First-principles data

According to r2SCAN meta-GGA, stannite Cu2HgSnS4 has a 298 K rms displacement ⟨u_c²⟩^(1/2) of copper atoms of 0.140 Å, an rms vibrational amplitude of copper in a direction perpendicular to c at 298 K of 0.132 Å, a 298 K rms displacement ⟨u_c²⟩^(1/2) of mercury atoms of 0.144 Å, an rms vibrational amplitude of mercury in a direction perpendicular to c at 298 K of 0.145 Å, a 298 K rms displacement ⟨u_c²⟩^(1/2) of tin atoms of 0.095 Å and an rms vibrational amplitude of tin in a direction perpendicular to c at 298 K of 0.097 Å.
According to r2SCAN meta-GGA, a (2-1-16)-oriented rhombohedral Mg8Au6Al surface [#148] has a surface energy σ of 0.99 J m⁻².
At the r2SCAN meta-GGA level, Ni migration by the interstitial mechanism in Sc2O3 [Ia-3] (bixbyite, charge 0) shows an energy barrier for three-dimensional migration of 0.81 eV.
At the r2SCAN meta-GGA level, orthorhombic Pd14PtZn [#38] shows a N(EF) of 1.19 per eV per atom.
At the r2SCAN+rVV10 level, rhombohedral Ba2SeI [#166] shows a formation energy of -2.02 eV atom⁻¹.
According to r2SCAN meta-GGA, a (100)-oriented monoclinic Ca3Ge2As4 surface [#14] (Ca (out of CaGe) termination above half a layer of As, As, Ge (out of CaGe) and 2 Ca) has an outward displacement of the outermost Ca atoms relative to the slab centre of -0.91 Å.
At the PET-OMat-S (machine-learned potential) level, orthorhombic VPd5 [#65] (-2.4% (100) biaxial strain) shows a cell volume per atom of 14.6 Å^3/atom.
According to r2SCAN+rVV10, glassy Si0.55Ge0.19Nb0.15Ga0.11O2.02 (remark: a learned potential made the glass; this method failed its lab check; its conductivities tend to be low) has an AF thermal conductivity at 600 K of 0.782 W/(m K).
According to r2SCAN meta-GGA, tetragonal Ag4Au4Cd [#139] has a mass density of 13.93 g/cm³, a formation energy ΔEcp relative to the most competing phases of 8 meV per atom, a cohesion energy of 3.02 eV atom⁻¹ and a total density of states (TDOS) at EF of 0.29 per eV per atom.
At the rev-vdW-DF2 level, tetragonal MgLu3Y2 [#123] shows a density of electronic states g(E) within roughly 0.2 eV on either side of the Fermi level of 1.325 states/eV per atom.
At the r2SCAN meta-GGA level, orthorhombic AcPd4Al [#65] shows a N(EF) of 0.25 per eV per atom.
According to r2SCAN meta-GGA, rhombohedral Na4BiIn3S8 [#166] has a Na root mean square displacement (1D RMSD) at 0 K of 0.072 Å, a Bi root mean square displacement (1D RMSD) at 0 K of 0.034 Å, an In root mean square displacement (1D RMSD) at 0 K of 0.040 Å and a S root mean square displacement (1D RMSD) at 0 K of 0.053 Å.
At the Boltzmann equation in PET-OMat, on a structure that the potential relaxed and DFT didn't level, orthorhombic Ba3Ca2Co2N4 [#56] (temperature: 300) shows a fractional contribution of the wave-like channel to κph at T = 300 K from the BTE using a machine-learning potential (MLP) of 22.65 %, a proportion of heat-carrying phonon scattering due to 4-phonon interactions at 300 K (Peierls-Boltzmann equation, machine-learning force field) of 15.9 %, a Λ50 at 300 K (phonon BTE, MLIP) of 17.1 nm, a κph(300 K) along a from Boltzmann transport with a machine-learned force field of 0.98 W/(m K), a bb component of the lattice thermal conductivity tensor at 300 K (BTE with MLIP force constants) of 0.97 W/(m K) and a κph ∥ c (300 K, BTE, ML potential) of 1.28 W/(m K).
According to r2SCAN meta-GGA, tetragonal Ti4WIn3 [#123] has a density of electronic states g(E) within roughly 0.4 eV on either side of the Fermi level of 0.702 states/eV per atom.
According to r2SCAN meta-GGA, orthorhombic TlPdPuS3 [#63] has a Tl 6s projected DOS at the Fermi level (states/eV per Tl atom) of 0.047, a Tl 6p projected DOS at the Fermi level (states/eV per Tl atom) of 0.074, a Pd 4d projected DOS at the Fermi level (states/eV per Pd atom) of 0.34, a Pu 6d projected DOS at the Fermi level (states/eV per Pu atom) of 0.039, a Pu 5f projected DOS at the Fermi level (states/eV per Pu atom) of 0.30 and a S 3p projected DOS at the Fermi level (states/eV per S atom) of 0.14.
At the r2SCAN+rVV10 and r2SCAN level, rhombohedral cadmium selenide [#160] shows a single-crystal elastic constant C11 of 74.4 GPa, a single-crystal elastic constant C12 of 47.1 GPa, a single-crystal elastic constant C13 of 40.2 GPa, a single-crystal elastic constant C33 of 83.3 GPa, a single-crystal elastic constant C44 of 12.1 GPa and a single-crystal elastic constant C14 of 2.1 GPa.
According to r2SCAN+rVV10, Pnma platinum silicide (101) deposited on Ia-3 lanthanum oxide (110) has a shortest film–substrate distance of 1.63 Å and an interface dipole of 2.18 eV.
According to r2SCAN with HSE06 band edges, Si vacancy in Li4Ca2MgSi2N6 [C2/m] has a (+1/+2) double donor level above the valence band of 1.82 eV, a (+1/+2) double donor level below the conduction band of 2.77 eV, a (-4/-3) transition level above the valence band of 2.87 eV and a (-4/-3) transition level below the conduction band of 1.72 eV.
At the r2SCAN with HSE06 band edges level, Pd2Ga on diamond(001) (remark: this method failed its lab check) shows an electron injection barrier of 4.36 eV and a hole injection barrier of 0.94 eV.
According to r2SCAN+U, triclinic Li3Mn3Ti2O10 [#2] has a cell volume per atom of 10.4 Å^3/atom.
According to r2SCAN meta-GGA, tetragonal Ti3WZn2 [#123] (remark: metallic, and in good metals electrons carry most of the heat) has an electronic thermal conductivity from the Wiedemann–Franz law at 300 K of 20 W/(m K), a Pugh's ratio B/G of 2.32, a longitudinal sound velocity vL of 5.10 km s⁻¹, a transverse acoustic velocity of 2.67 km s⁻¹, a Debye velocity of 2.98 km s⁻¹, a Debye temperature (ΘD) of 355 K and a minimal lattice thermal conductivity (k_min) of 0.93 W/(m K).
According to r2SCAN+rVV10, hexagonal La3AgGeTe7 [#173] (remark: without LO-TO splitting) has a highest phonon wavenumber at q = 0 (without LO–TO splitting) of 245 cm-1.
According to r2SCAN meta-GGA, monoclinic La8RhAg2 [#12] has a CIELAB lightness L* of 84, an a* value of 0.00, a b* of 5 and a chroma (C*ab) of 5.
According to r2SCAN meta-GGA, trigonal BaRhAsO6 [#149] (remark: without LO-TO splitting) has a highest phonon wavenumber at q = 0 (without LO–TO splitting) of 699 cm-1.
According to r2SCAN meta-GGA, tetragonal NiAl5 [#140] (remark: metallic, and in good metals electrons carry most of the heat) has an electronic thermal conductivity from the Wiedemann–Franz law at 300 K of 52 W/(m K), a Pugh's ratio B/G of 1.75, a longitudinal sound velocity vL of 7.28 km s⁻¹, a transverse acoustic velocity of 4.15 km s⁻¹, a Debye velocity of 4.61 km s⁻¹, a Debye temperature (ΘD) of 551 K and a minimal lattice thermal conductivity (k_min) of 1.4 W/(m K).
At the r2SCAN+rVV10 level, TlCdPuCl6 [P-31c] shows a magnetization M of 0.56 μB per atom.
At the r2SCAN meta-GGA level, KRu2P2 [I4/mmm] shows a real part of the dielectric constant at a wavelength of 633 nm of 7.2 and an imaginary part of the dielectric function at 633 nm of 7.1.
At the r2SCAN meta-GGA level, tetragonal La2CuZnAs2O2 [#115] shows an O 2p projected DOS at the Fermi level (states/eV per O atom) of 0.038.
According to r2SCAN+rVV10, triclinic C12H10Br2N2Zn [#2] has an electron band mass of 4.00 m₀.
According to r2SCAN meta-GGA, a (11-21)-oriented hexagonal DyRh3B2 surface [#191] (half a layer of Rh termination above DyRh2B2) has a half the trace of the surface stress tensor (tensile positive) of 2.4 N/m.
At the r2SCAN meta-GGA level, alpha-dysprosium shows a ħω_p (intraband, unscreened) of 3.31 eV, a lowest principal unscreened plasma frequency of 3.10 eV, a position of the lowest plasmon resonance of 7.50 eV, an αs (opaque sample) of 44 %, a visible light transmittance of a 10 nm film of 24 % and a width of the hyperbolic region of 0.00 eV.
According to r2SCAN+rVV10, monoclinic iodine dioxide [#14] has a me* at 8° from [10−1] of 0.66 m₀, an electron m* (∥ b) of 1.3 m₀ and a me* at 3° from [101] of 1.7 m₀.